Simulation summary

Compound  Symmetry  Method  Result
Al3As2Sb  P3m1  r2SCAN  unit cell volume (Z = 2) 300.1 Å³; volume per atom 25.00 Å³
yttrium fluoride  Pmmn  PBEsol  unit-cell volume 91.92 Å³; number of formula units Z 2
TiWCoPt  Pmmm  PBEsol  cell volume V 55.05 Å³; number of formula units Z 1
rocksalt indium nitride  -  PBEsol  unit cell volume (8 atoms) 100.6 Å³
ordered Mg0.5Cd0.5Se  I-42d  PBEsol  volume of the conventional unit cell (16 atoms) 434.2 Å³
UFe2Ge2  I4/mmm  PET-OMat-S (machine-learned potential)  cell volume V (Z = 2) 156.9 Å³; volume per atom 15.69 Å³
Al2InGa3Sb6  Cm  PET-MAD-S 1.6+D3(BJ) (machine-learned potential)  unit cell volume (24 atoms) 710.2 Å³; volume per atom 29.59 Å³
Y2MgZn6  P-3m1  r2SCAN  unit-cell volume 168.0 Å³; number of formula units Z 1
CaTlScN2  R3m  PET-OMat-S (machine-learned potential)  cell volume (hexagonal axes) 244.7 Å³; number of formula units Z 3
Ru4BeSi2  Pnma  r2SCAN  conventional cell volume (Z = 4) 341.3 Å³
Sn3Ge19Si4  C2  r2SCAN+rVV10  unit cell volume 1215 Å³; number of formula units Z 2; volume per atom 23.36 Å³
Ba2PdCu  R3m  r2SCAN+rVV10  cell volume V (hexagonal axes, Z = 3) 433.8 Å³; volume per atom 36.15 Å³
TiGa3  Pm-3m  r2SCAN  volume of the conventional unit cell 61.66 Å³; number of atoms in the cell 4; volume per atom 15.41 Å³
Sr2P  R-3m  LDA  unit cell volume (hexagonal axes, Z = 3) 352.6 Å³
urea phase IV (CH4N2O)  -  vdW-DF3-opt2  unit-cell volume (16 atoms) 131.8 Å³
Ba2Bi  I4/mmm  PET-MAD-S 1.6 (machine-learned potential)  cell volume V (12 atoms) 535.3 Å³
Sc7Ni6Sb7  R3  PBE  unit-cell volume (hexagonal axes, Z = 3) 1190 Å³
Ac2FeCrO6  R-3  r2SCANh  cell volume (hexagonal axes) 371.4 Å³; number of formula units Z 3
CsLaIn4I8  P1  r2SCAN+rVV10  unit-cell volume 565.2 Å³; number of atoms in the cell 14; volume per atom 40.37 Å³
Fe11O16  C2  r2SCAN+U  volume of the conventional unit cell 597.8 Å³; number of formula units Z 2
Se  R-3m  r2SCAN+D3(BJ)  cell volume V (hexagonal axes) 154.5 Å³; number of atoms in the cell 6
Ca2NiC2  C2/c  r2SCAN  volume of the unit cell 341.4 Å³; number of formula units Z 4
MgTa2F12  R-3  r2SCAN  volume of the unit cell (hexagonal axes) 2479 Å³; number of formula units Z 12; volume per atom 13.77 Å³
Au2AgCu  Immm  BEEF-vdW  cell volume (Z = 2) 136.8 Å³
MgLa2Hg3  P4/mmm  HSEsol  unit-cell volume 152.3 Å³; number of formula units Z 1; volume per atom 25.39 Å³
Sr4Zn  I4/mmm  r2SCAN  volume of the unit cell (Z = 2) 446.6 Å³
marcasite ruthenium diphosphide  -  CHGNet 0.3.0 (machine-learned potential)  unit cell volume (6 atoms) 90.20 Å³; volume per atom 15.03 Å³
CsSnTeS2  P1  ωB97X  volume of the unit cell 369.2 Å³; number of atoms in the cell 10
perovskite-type CeRh3B  -  r2SCAN  volume of the unit cell 74.50 Å³; number of formula units Z 1; volume per atom 14.90 Å³
CsPtF6  R-3m  PET-MAD-S 1.6 (machine-learned potential)  unit-cell volume (hexagonal axes, Z = 3) 441.0 Å³
ordered W0.375Mo0.625N  Cm  PET-OMat-S (machine-learned potential)  unit-cell volume 325.6 Å³; number of atoms in the cell 32
lead metastannate  R-3  MS0  unit cell volume (hexagonal axes) 511.8 Å³; number of formula units Z 6